{"compound": "beta-Sr2SiO4", "system": "conduction electrons", "method": "r2SCAN + spin-orbit coupling", "thermoelectric power (TEP) at 300 K with doping of 1e+18 per cubic centimetre [μV K⁻¹]": -389, "thermoelectric power (TEP) at 300 K with doping of 1e+19 per cubic centimetre [μV K⁻¹]": -199, "thermoelectric power (TEP) at 300 K with doping of 1e+20 per cubic centimetre [μV K⁻¹]": -61}
{"compound": "strontium calcium tungsten oxide (Sr2CaWO6)", "space_group": "P2_1/c", "system": "mobile holes (h⁺)", "method": "r2SCAN + spin-orbit coupling", "remark": "The holes are so heavy that they may hop rather than move in bands, which the calculation assumes", "thermoelectric power (TEP) at 300 K with doping of 1e+18 per cubic centimetre [μV K⁻¹]": 816, "thermoelectric power (TEP) at 300 K with doping of 1e+19 per cubic centimetre [μV K⁻¹]": 618, "thermoelectric power (TEP) at 300 K with doping of 1e+20 per cubic centimetre [μV K⁻¹]": 420, "thermoelectric power (TEP) at 300 K with doping of 1e+21 per cubic centimetre [μV K⁻¹]": 220}
{"compound": "wurtz-stannite AgCd2GaSe4", "system": "mobile holes (h⁺)", "method": "r2SCAN + spin-orbit coupling", "remark": "The undoped crystal's own electrons and holes change the coefficient by 10 μV/K or more up to 10¹⁸ per cm³ at 900 K, and the second set's often at heavier doping and lower temperature too. Those values hang on the gap, and on giving electrons and holes the same relaxation time. r2SCAN usually makes a gap too narrow. HSE06 gives these bands a gap of 1.46 eV", "thermoelectric power (TEP) at 300 K with doping of 1e+18 per cubic centimetre [μV K⁻¹]": 472, "thermoelectric power (TEP) at 300 K with doping of 1e+19 per cubic centimetre [μV K⁻¹]": 282, "thermoelectric power (TEP) at 300 K with doping of 1e+20 per cubic centimetre [μV K⁻¹]": 132, "thermoelectric power (TEP) at 300 K with doping of 1e+21 per cubic centimetre [μV K⁻¹]": 44}
{"compound": "yttrium uranium oxide (Y6UO12)", "space_group": "R-3", "system": "mobile holes (h⁺)", "method": "HSE06 + spin-orbit coupling", "remark": "The holes are so heavy that they may hop rather than move in bands, which the calculation assumes", "thermoelectric power (TEP) at 300 K with doping of 1e+18 per cubic centimetre [μV K⁻¹]": 788, "thermoelectric power (TEP) at 300 K with doping of 1e+19 per cubic centimetre [μV K⁻¹]": 590, "thermoelectric power (TEP) at 300 K with doping of 1e+20 per cubic centimetre [μV K⁻¹]": 391, "thermoelectric power (TEP) at 300 K with doping of 1e+21 per cubic centimetre [μV K⁻¹]": 192}
{"compound": "tin niobium sulfide (SnNb3S6)", "space_group": "P6_322", "system": "conduction electrons", "method": "HSE06 + spin-orbit coupling", "thermoelectric power (TEP) at 300 K with doping of 1e+18 per cubic centimetre [μV K⁻¹]": 12, "thermoelectric power (TEP) at 300 K with doping of 1e+19 per cubic centimetre [μV K⁻¹]": 12, "thermoelectric power (TEP) at 300 K with doping of 1e+20 per cubic centimetre [μV K⁻¹]": 12, "thermoelectric power (TEP) at 300 K with doping of 1e+21 per cubic centimetre [μV K⁻¹]": 15}
{"compound": "GaAlSb2", "space_group": "R3m", "system": "holes", "method": "HSE06 + spin-orbit coupling", "thermoelectric power (TEP) at 300 K with doping of 1e+18 per cubic centimetre [μV K⁻¹]": 408, "thermoelectric power (TEP) at 300 K with doping of 1e+19 per cubic centimetre [μV K⁻¹]": 218, "thermoelectric power (TEP) at 300 K with doping of 1e+20 per cubic centimetre [μV K⁻¹]": 76, "thermoelectric power (TEP) at 300 K with doping of 1e+21 per cubic centimetre [μV K⁻¹]": 26}
{"compound": "MgCdSi2As4", "space_group": "I-4", "system": "conduction electrons", "method": "r2SCAN + spin-orbit coupling", "thermoelectric power (TEP) at 300 K with doping of 1e+18 per cubic centimetre [μV K⁻¹]": -372, "thermoelectric power (TEP) at 300 K with doping of 1e+19 per cubic centimetre [μV K⁻¹]": -188, "thermoelectric power (TEP) at 300 K with doping of 1e+20 per cubic centimetre [μV K⁻¹]": -86, "thermoelectric power (TEP) at 300 K with doping of 1e+21 per cubic centimetre [μV K⁻¹]": -40}
{"compound": "calcium zinc phosphide (Ca2Zn2P3)", "space_group": "C2/m", "system": "mobile holes (h⁺)", "method": "HSE06 + spin-orbit coupling", "thermoelectric power (TEP) at 300 K with doping of 1e+18 per cubic centimetre [μV K⁻¹]": 489, "thermoelectric power (TEP) at 300 K with doping of 1e+19 per cubic centimetre [μV K⁻¹]": 293, "thermoelectric power (TEP) at 300 K with doping of 1e+20 per cubic centimetre [μV K⁻¹]": 112, "thermoelectric power (TEP) at 300 K with doping of 1e+21 per cubic centimetre [μV K⁻¹]": 11}
{"compound": "potassium gold selenide (K3AuSe2)", "space_group": "R-3c", "system": "conduction electrons", "method": "HSE06 + spin-orbit coupling", "thermoelectric power (TEP) at 300 K with doping of 1e+18 per cubic centimetre [μV K⁻¹]": -409, "thermoelectric power (TEP) at 300 K with doping of 1e+19 per cubic centimetre [μV K⁻¹]": -218, "thermoelectric power (TEP) at 300 K with doping of 1e+20 per cubic centimetre [μV K⁻¹]": -71}
{"compound": "Cu2ZnSiTe3S", "space_group": "Cm", "system": "holes", "method": "r2SCAN + spin-orbit coupling", "remark": "The undoped crystal's own electrons and holes change the coefficient by 10 μV/K or more up to 10¹⁸ per cm³ at 600 K and up to 10¹⁹ at 900 K, and the second set's often at heavier doping and lower temperature too. Those values, of which some even have their sign reversed, hang on the gap, and on giving electrons and holes the same relaxation time. r2SCAN usually makes a gap too narrow. HSE06 gives these bands a gap of 1.02 eV", "thermoelectric power (TEP) at 300 K with doping of 1e+18 per cubic centimetre [μV K⁻¹]": 403, "thermoelectric power (TEP) at 300 K with doping of 1e+19 per cubic centimetre [μV K⁻¹]": 220, "thermoelectric power (TEP) at 300 K with doping of 1e+20 per cubic centimetre [μV K⁻¹]": 98, "thermoelectric power (TEP) at 300 K with doping of 1e+21 per cubic centimetre [μV K⁻¹]": 61}
{"compound": "Ti3Ni4Bi2Sb2", "space_group": "I-42m", "system": "holes", "method": "HSE06 + spin-orbit coupling", "thermoelectric power (TEP) at 300 K with doping of 1e+18 per cubic centimetre [μV K⁻¹]": 556, "thermoelectric power (TEP) at 300 K with doping of 1e+19 per cubic centimetre [μV K⁻¹]": 358, "thermoelectric power (TEP) at 300 K with doping of 1e+20 per cubic centimetre [μV K⁻¹]": 163, "thermoelectric power (TEP) at 300 K with doping of 1e+21 per cubic centimetre [μV K⁻¹]": 50}
{"compound": "Ca2VO3(AsO4)", "space_group": "Cm", "system": "mobile holes (h⁺)", "method": "HSE06 + spin-orbit coupling", "thermoelectric power (TEP) at 300 K with doping of 1e+18 per cubic centimetre [μV K⁻¹]": 676, "thermoelectric power (TEP) at 300 K with doping of 1e+19 per cubic centimetre [μV K⁻¹]": 478, "thermoelectric power (TEP) at 300 K with doping of 1e+20 per cubic centimetre [μV K⁻¹]": 286, "thermoelectric power (TEP) at 300 K with doping of 1e+21 per cubic centimetre [μV K⁻¹]": 131}
{"compound": "BaLaAgTe2Se", "space_group": "Cmcm", "system": "conduction electrons", "method": "HSE06 + spin-orbit coupling", "thermoelectric power (TEP) at 300 K with doping of 1e+18 per cubic centimetre [μV K⁻¹]": -419, "thermoelectric power (TEP) at 300 K with doping of 1e+19 per cubic centimetre [μV K⁻¹]": -227, "thermoelectric power (TEP) at 300 K with doping of 1e+20 per cubic centimetre [μV K⁻¹]": -77}
{"compound": "strontium lanthanum oxide (SrLa2O4)", "space_group": "Fd-3m", "system": "mobile holes (h⁺)", "method": "HSE06 + spin-orbit coupling", "thermoelectric power (TEP) at 300 K with doping of 1e+18 per cubic centimetre [μV K⁻¹]": 773, "thermoelectric power (TEP) at 300 K with doping of 1e+19 per cubic centimetre [μV K⁻¹]": 575, "thermoelectric power (TEP) at 300 K with doping of 1e+20 per cubic centimetre [μV K⁻¹]": 378, "thermoelectric power (TEP) at 300 K with doping of 1e+21 per cubic centimetre [μV K⁻¹]": 192}
{"compound": "WSb2O6", "space_group": "P-1", "system": "conduction electrons", "method": "HSE06 + spin-orbit coupling", "thermoelectric power (TEP) at 300 K with doping of 1e+18 per cubic centimetre [μV K⁻¹]": -525, "thermoelectric power (TEP) at 300 K with doping of 1e+19 per cubic centimetre [μV K⁻¹]": -327, "thermoelectric power (TEP) at 300 K with doping of 1e+20 per cubic centimetre [μV K⁻¹]": -132, "thermoelectric power (TEP) at 300 K with doping of 1e+21 per cubic centimetre [μV K⁻¹]": -16}
{"compound": "Hf2Se3S", "space_group": "P-3m1", "system": "holes", "method": "HSE06 + spin-orbit coupling", "thermoelectric power (TEP) at 300 K with doping of 1e+18 per cubic centimetre [μV K⁻¹]": 448, "thermoelectric power (TEP) at 300 K with doping of 1e+19 per cubic centimetre [μV K⁻¹]": 263, "thermoelectric power (TEP) at 300 K with doping of 1e+20 per cubic centimetre [μV K⁻¹]": 123, "thermoelectric power (TEP) at 300 K with doping of 1e+21 per cubic centimetre [μV K⁻¹]": 31}
{"compound": "Zn3(AsO4)2·4H2O", "space_group": "P-1", "system": "holes", "method": "r2SCAN + spin-orbit coupling", "remark": "The holes are so heavy that they may hop rather than move in bands, which the calculation assumes", "thermoelectric power (TEP) at 300 K with doping of 1e+18 per cubic centimetre [μV K⁻¹]": 767, "thermoelectric power (TEP) at 300 K with doping of 1e+19 per cubic centimetre [μV K⁻¹]": 569, "thermoelectric power (TEP) at 300 K with doping of 1e+20 per cubic centimetre [μV K⁻¹]": 371, "thermoelectric power (TEP) at 300 K with doping of 1e+21 per cubic centimetre [μV K⁻¹]": 175}
{"compound": "magnesium tantalum oxide (MgTa2O6)", "space_group": "Pbcn", "system": "mobile holes (h⁺)", "method": "r2SCAN + spin-orbit coupling", "thermoelectric power (TEP) at 300 K with doping of 1e+18 per cubic centimetre [μV K⁻¹]": 720, "thermoelectric power (TEP) at 300 K with doping of 1e+19 per cubic centimetre [μV K⁻¹]": 522, "thermoelectric power (TEP) at 300 K with doping of 1e+20 per cubic centimetre [μV K⁻¹]": 329, "thermoelectric power (TEP) at 300 K with doping of 1e+21 per cubic centimetre [μV K⁻¹]": 165}
{"compound": "ScAl3C3", "space_group": "P63/mmc", "system": "holes", "method": "r2SCAN + spin-orbit coupling", "remark": "The undoped crystal's own electrons and holes change the coefficient by 10 μV/K or more up to 10¹⁹ per cm³ at 600 K and up to 10²⁰ at 900 K, and the second set's often at heavier doping and lower temperature too. Those values, of which some even have their sign reversed, hang on the gap, and on giving electrons and holes the same relaxation time. r2SCAN usually makes a gap too narrow. HSE06 gives these bands a gap of 0.74 eV", "thermoelectric power (TEP) at 300 K with doping of 1e+18 per cubic centimetre [μV K⁻¹]": 409, "thermoelectric power (TEP) at 300 K with doping of 1e+19 per cubic centimetre [μV K⁻¹]": 223, "thermoelectric power (TEP) at 300 K with doping of 1e+20 per cubic centimetre [μV K⁻¹]": 75}
{"compound": "Al2Ge2O7", "space_group": "P2_1/c", "system": "conduction electrons", "method": "r2SCAN + spin-orbit coupling", "thermoelectric power (TEP) at 300 K with doping of 1e+18 per cubic centimetre [μV K⁻¹]": -374, "thermoelectric power (TEP) at 300 K with doping of 1e+19 per cubic centimetre [μV K⁻¹]": -187, "thermoelectric power (TEP) at 300 K with doping of 1e+20 per cubic centimetre [μV K⁻¹]": -55}
{"compound": "RhBO3", "space_group": "R-3c", "system": "mobile holes (h⁺)", "method": "r2SCAN + spin-orbit coupling", "remark": "The undoped crystal's own electrons and holes change the coefficient by 10 μV/K or more up to 10¹⁸ per cm³ at 900 K, and the second set's often at heavier doping and lower temperature too. Those values hang on the gap, and on giving electrons and holes the same relaxation time. r2SCAN usually makes a gap too narrow. HSE06 gives these bands a gap of 3.13 eV", "thermoelectric power (TEP) at 300 K with doping of 1e+18 per cubic centimetre [μV K⁻¹]": 824, "thermoelectric power (TEP) at 300 K with doping of 1e+19 per cubic centimetre [μV K⁻¹]": 625, "thermoelectric power (TEP) at 300 K with doping of 1e+20 per cubic centimetre [μV K⁻¹]": 427, "thermoelectric power (TEP) at 300 K with doping of 1e+21 per cubic centimetre [μV K⁻¹]": 229}
{"compound": "Sn2P2Se6", "space_group": "P2_1/c", "system": "mobile holes (h⁺)", "method": "HSE06 + spin-orbit coupling", "thermoelectric power (TEP) at 300 K with doping of 1e+18 per cubic centimetre [μV K⁻¹]": 548, "thermoelectric power (TEP) at 300 K with doping of 1e+19 per cubic centimetre [μV K⁻¹]": 351, "thermoelectric power (TEP) at 300 K with doping of 1e+20 per cubic centimetre [μV K⁻¹]": 167, "thermoelectric power (TEP) at 300 K with doping of 1e+21 per cubic centimetre [μV K⁻¹]": 61}
{"compound": "Mg2Te3O8", "space_group": "C2/c", "system": "electrons", "method": "HSE06 + spin-orbit coupling", "thermoelectric power (TEP) at 300 K with doping of 1e+18 per cubic centimetre [μV K⁻¹]": -656, "thermoelectric power (TEP) at 300 K with doping of 1e+19 per cubic centimetre [μV K⁻¹]": -459, "thermoelectric power (TEP) at 300 K with doping of 1e+20 per cubic centimetre [μV K⁻¹]": -273, "thermoelectric power (TEP) at 300 K with doping of 1e+21 per cubic centimetre [μV K⁻¹]": -112}
{"compound": "YSc2In3Se6", "space_group": "C2/m", "system": "electrons", "method": "r2SCAN + spin-orbit coupling", "remark": "The undoped crystal's own electrons and holes change the coefficient by 10 μV/K or more up to 10¹⁹ per cm³ at 600 K and up to 10²⁰ at 900 K, and the second set's often at heavier doping and lower temperature too. Those values, of which some even have their sign reversed, hang on the gap, and on giving electrons and holes the same relaxation time. r2SCAN usually makes a gap too narrow", "thermoelectric power (TEP) at 300 K with doping of 1e+18 per cubic centimetre [μV K⁻¹]": -645, "thermoelectric power (TEP) at 300 K with doping of 1e+19 per cubic centimetre [μV K⁻¹]": -448, "thermoelectric power (TEP) at 300 K with doping of 1e+20 per cubic centimetre [μV K⁻¹]": -257, "thermoelectric power (TEP) at 300 K with doping of 1e+21 per cubic centimetre [μV K⁻¹]": -89}